DFT results

LiAuTa2O6 (R3, #146) | DFT (PBE) | volume of the conventional unit cell (hexagonal axes) 356.7 Å³ | number of atoms in the cell 30